Computed values

SnCl2F2 [Cmce] | r2SCAN+rVV10 | theoretical density: 3.37 g cm⁻³ | cohesive energy: 3.54 eV atom⁻¹
K2Ag4Se3 [C2/m] | PBE | theoretical density: 5.31 g cm⁻³ | energy above the lowest-energy combination of other phases: -6 meV per atom | cohesive energy: 2.71 eV atom⁻¹ | Fermi-level density of states: 0.01 per eV per atom
diamminenickel(II) iodide [Imm2] | r2SCAN+rVV10 | theoretical density: 3.31 g cm⁻³ | energy above the lowest-energy combination of other phases: 47 meV per atom | cohesive energy: 3.27 eV atom⁻¹
arsenic triiodide [P-1] | r2SCAN+D4 | theoretical density: 4.83 g cm⁻³ [experiment: AsI3 (hexagonal, R-3): density = 4.73 g/cm³ (298 K)]
PrThSbS [P63mc] | r2SCAN+rVV10 | theoretical density: 7.76 g cm⁻³ | energy above the lowest-energy combination of other phases: 86 meV per atom | Fermi-level density of states: 0.23 per eV per atom
Rb2KMoF6 [Fm-3m] | r2SCAN+U | theoretical density: 3.72 g cm⁻³ | energy above the lowest-energy combination of other phases: -6 meV per atom [experiment: density = 3.92 g/cm³ (elpasolite, powder)]
gold cyanide [P6mm] | rev-vdW-DF2 | theoretical density: 7.27 g cm⁻³ | energy above the lowest-energy combination of other phases: 393 meV per atom [experiment: density = 7.2 g/cm³ (hexagonal, 298 K)]
SeOF2 [Ama2] | r²SCAN | theoretical density: 3.26 g cm⁻³ | energy above the lowest-energy combination of other phases: 28 meV per atom | cohesive energy: 3.19 eV atom⁻¹